HSE06+SOC run on LiAlSiO4·H2O (space group Pna21), holes (remark: The holes are so heavy that they may hop rather than move in bands, which the calculation assumes) finished: thermoelectric power at 600 K and a carrier density of 1e+18 cm⁻³ = 818 uV/K, thermoelectric power at 600 K and a carrier density of 1e+19 cm⁻³ = 619 uV/K, thermoelectric power at 600 K and a carrier density of 1e+20 cm⁻³ = 421 uV/K, thermoelectric power at 600 K and a carrier density of 1e+21 cm⁻³ = 223 uV/K
HSE06 run on TiMnFeGa (space group F-43m) finished: calculated band gap Eg = 0.00 eV
SevenNet-0 (machine-learned potential) run on Mg2CdHgTe4 (space group Pm) finished: lowest q = 0 optical phonon frequency ν_opt (minus sign if imaginary) = 21.76 cm^-1
spin-polarised G₀W₀@HSE06 (with r²SCAN+U's spin-orbit coupling added) run on NiO (space group Fm-3m) finished: energy separation between spin-up and spin-down conduction band minima from one-shot GW on HSE06 with spin-orbit interaction = 0.00 eV, HSE06+G0W0 band gap with spin-orbit coupling = 5.00 eV, energy of the lowest unoccupied d state above the CBM (G0W0 on HSE06, with SOC) = 0.54 eV
HSE06 run on Bi2O2Te (space group I4/mmm), -0.8% (110) biaxial strain finished: lowest q = 0 optical phonon frequency ν_opt (minus sign if imaginary) = 29.12 cm^-1
r2SCAN run on Nd3MnGaS7 (space group P6_3) finished: rms thermal displacement of S atoms parallel to c at 298 K = 0.093 angstrom, rms displacement of S perpendicular to c at 298 K = 0.091 angstrom
PET-OMat (a learned potential that was trained on PBE), at its own relaxed structure and not DFT's run on MnSn2 (space group I4/mcm) finished: heat of formation = -0.01 eV per atom [experiment: formation enthalpy = -27.4 kJ/mol (tetragonal, 298 K)]
evGW0@r²SCAN run on Mg5SSeTe3 (space group R3m), -0.8% uniaxial strain along [0001] finished: calculated band gap Eg = 3.28 eV
r2SCAN run on ZrFe2SiP (space group I4mm) finished: ⟨V_Bader⟩(Zr) = 13.4 Å3, ⟨V_Bader⟩(Fe) = 11.7 Å3, ⟨V_Bader⟩(Si) = 12.8 Å3, ⟨V_Bader⟩(P) = 16.1 Å3
DD-r²SCANH with spin-orbit coupling run on HgZnGa3As3Se2 (space group P1) finished: difference between the lowest direct and fundamental band gaps (E_dir − Eg) in DD-r2SCANH = 0.00 eV
r²SCAN+U run on Cs2Li2CoO4 (space group P-1) finished: energy above the convex hull = 3 meV/atom, ρ = 4.49 g/cm³
r2SCAN run on LaPtCuGa5 (space group Imm2) finished: small-sphere absorption in water over the 400–700 nm range = 13 μm²/μm³, small-sphere absorption in water over the 700–1350 nm range = 4.3 μm²/μm³
r2SCAN run on CoPd12Au3 (space group P4/mmm) finished: volume = 15.2 Å^3/atom
r2SCAN run on NaSb3F10 (space group P63) finished: Fröhlich α (electrons) = 6.68, Fröhlich coupling constant α for holes = 13.0, average LO phonon energy = 40 meV
r2SCAN run on Zr4AlSnC2 (space group P-6m2) finished: Zr 4d partial density of states at the Fermi level per eV per Zr atom = 0.47, Al 3p partial density of states at the Fermi level per eV per Al atom = 0.18, Sn 5s partial density of states at the Fermi level per eV per Sn atom = 0.019, Sn 5p partial density of states at the Fermi level per eV per Sn atom = 0.20, C 2p partial density of states at the Fermi level per eV per C atom = 0.039
r2SCAN run on Sr2Rh3Ge5 (space group Ibam) finished: electric field gradient Vzz at Sr = 1.10 ×10²¹ V/m², EFG asymmetry (Sr) = 0.75, Sr quadrupolar coupling magnitude = 8.08 MHz, highest pure quadrupole resonance frequency of strontium = 1.28 MHz
HSE06 run on CaCeReH6 (space group F-43m) finished: calculated band gap Eg = 2.64 eV
r2SCAN run on LiCoMnO4 (space group Imma) finished: ρ = 4.76 g/cm³, decomposition energy (negative if stable) = -36 meV/atom, E_coh per atom = 4.91 eV per atom
r2SCAN run on SrCu2Se2 (space group I4/mmm) finished: electric field gradient Vzz at Sr = -0.067 ×10²¹ V/m², EFG asymmetry (Sr) = 0.00, Sr quadrupolar coupling magnitude = 0.495 MHz, highest pure quadrupole resonance frequency of strontium = 0.083 MHz, electric field gradient Vzz at Cu = -0.22 ×10²¹ V/m², EFG asymmetry (Cu) = 0.00
r2SCAN run on ZrIrSn (space group P-62m) finished: electric field gradient Vzz at Zr = -3.72 ×10²¹ V/m², EFG asymmetry (Zr) = 0.76, Zr quadrupolar coupling magnitude = 15.8 MHz, highest pure quadrupole resonance frequency of zirconium = 4.35 MHz, electric field gradient Vzz at Sn = -3.66 ×10²¹ V/m², EFG asymmetry (Sn) = 0.03
r²SCAN+SOC run on CrIr3 (space group P63/mmc) finished: MCA constant = -1.62 MJ/m³, magneto-crystalline anisotropy energy E_MCA = -0.55 meV per magnetic atom, spin part of the magnetisation = 0.20 T
BEEF-vdW run on FeNiZn2 (space group P4mm), neutral iron on the zinc site (next to 4 Ni and 8 Zn), 32-site supercell (remark: doubtful) finished: total magnetic moment per cell = 23.74 Bohr magnetons
SG4 run on Sr4Zn (space group I4/mmm), neutral strontium vacancy (13-fold site), 25-site supercell finished: DOS near EF (about ±0.4 eV) = 1.192 states/eV per atom
LDA run on YFBr2, substitutional iodine impurity at the bromine site in a sheet, on 1 of 18 sublattice sites finished: electron affinity χ = 4.00 eV
r²SCAN+rVV10 run on RuGa15Bi8P8(11-1) slab (space group C2) finished: surface formation energy = 0.77 J/m²
r2SCAN run on Pr3Si2O8Cl (space group C2/c) finished: per-axis rms displacement of Pr atoms from equilibrium at 0 K = 0.033 angstrom, per-axis rms displacement of Si atoms from equilibrium at 0 K = 0.040 angstrom, per-axis rms displacement of O atoms from equilibrium at 0 K = 0.057 angstrom, per-axis rms displacement of Cl atoms from equilibrium at 0 K = 0.068 angstrom
r²SCAN+rVV10 with HSE06 band edges run on BaF2(110)/NdAlO3(10-14) stack (remark: 4f levels left out) finished: valence band step from NdAlO3 to BaF2 = -3.08 eV, conduction band step from NdAlO3 to BaF2 = 0.0778 eV
r²SCAN+rVV10 run on amorphous B–C (54 at.% B and 46 at.% C, mass density 1.868 g cm⁻³) (remark: a learned potential made the glass) finished: system pressure = -4.1 GPa
r²SCAN+U run on KFeMo2O8 (space group P-3m1) (remark: without LO-TO splitting) finished: maximum zone-center phonon frequency (no LO-TO splitting) = 984 cm^-1
HSE06 run on InB3As2SbP (space group Pm) finished: lowest q = 0 optical phonon frequency ν_opt (minus sign if imaginary) = 65.89 cm^-1
r2SCAN run on Nb2BC (space group Cmcm) finished: modulus of elasticity in shear = 171 GPa, E = 424 GPa
r²SCAN with HSE06 band edges run on BeSiAsP (space group I2_12_12_1), silicon vacancy (remark: further charges may be stable) finished: zero-phonon line for electron capture in charge state +1 = 0.84 eV, relaxation energy for electron capture in charge state +1 = 0.36 eV, mean phonon energy of the q → q − 1 electron-capture transition with q = +1 = 32 meV, Huang–Rhys factor (lower bound) for electron capture in the +1 charge state = 11.0, configuration-coordinate crossing-point barrier for electron capture by the +1 charge state = 0.16 eV, luminescence band maximum for radiative capture of an electron by the defect with charge +1 = 0.48 eV